{"formula": "Fr2AgAsCl6", "sg": "Fm-3m", "xc": "DFT (PBEsol)", "unit cell volume (40 atoms) [Å³]": 1108}